First-principles data

At the PET-OMAD-S (machine-learned potential) level, ordered Mo₀.₇₅W₀.₂₅O₃ (P1) (+1.5% isotropic strain within the (001) plane) shows an energy relative to the unstrained cell of 0.884 meV/atom and a mean in-plane stress, positive in tension of 0.602 GPa.